Calculated properties

## ScMgNiRh (F-43m, No. 216)
DFT-r2SCAN results
E_hull: 62 meV atom⁻¹
cohesive energy per atom: 4.54 eV per atom
electronic density of states at the Fermi level N(EF): 0.37 per eV per atom
γ_band: 3.44 mJ/(mol K²)
calculated density: 6.32 g/cm3

## MoFeB2 (Amm2, No. 38)
DFT-r2SCAN results
E_hull: 50 meV atom⁻¹
cohesive energy per atom: 6.01 eV per atom
electronic density of states at the Fermi level N(EF): 0.40 per eV per atom
γ_band: 3.76 mJ/(mol K²)
calculated density: 7.68 g/cm3

## In2CrCl4 (I4/mmm, No. 139)
r²SCAN+U+rVV10 results
E_hull: 42 meV atom⁻¹
electronic density of states at the Fermi level N(EF): 0.10 per eV per atom
γ_band: 1.68 mJ/(mol K²)
calculated density: 3.71 g/cm3

## Sc3Hf2ZrN6 (C2/m)
DFT-r2SCAN results
E_hull: 9 meV atom⁻¹
cohesive energy per atom: 7.04 eV per atom
electronic density of states at the Fermi level N(EF): 0.23 per eV per atom
γ_band: 6.4 mJ/(mol K²)
calculated density: 7.99 g/cm3
energy of formation including the spin-orbit interaction: -2.104 eV per atom